1. Mn4Co3Ni (P4/mmm): HSE06 (remark: doubtful: the cell isn't fully relaxed) unit cell volume (Z = 1) 103.2 Å³, volume per atom 12.90 Å³
2. LaNdNi₄Ge₂Sb₂ (Imma, No. 74): SevenNet-l3i5 (machine-learned potential) volume of the unit cell (Z = 4) 744.6 Å³